Calculated properties

Compound & Space group & Method & Result & experiment \\
\hline
Ti$_{2}$MoSn intermetallic & Fm-3m & r²SCAN & calculated density 7.58 g cm⁻³; cohesive energy E$_{c}$ 4.84 eV/atom; total DOS at the Fermi energy 0.31 per eV per atom & - \\
K2Na2PdH4 & I4mm & r²SCAN+rVV10 & calculated density 2.46 g cm⁻³; decomposition energy (negative if stable) 40 meV per atom; cohesive energy E$_{c}$ 2.26 eV/atom & - \\
lead iodide PbI$_{2}$ & Fm-3m & r²SCAN+rVV10 & calculated density 6.31 g cm⁻³; decomposition energy (negative if stable) 113 meV per atom; cohesive energy E$_{c}$ 2.62 eV/atom & PbI2 (2H, P-3m1): density 6.16 g/cm³; PbI2 (P-3m1): cohesive energy 1.97 eV per atom \\
copper magnesium iodide Cu$_{2}$MgI$_{4}$ & P-3m1 & r²SCAN+rVV10 & volume per atom 29.6 Å3/atom & - \\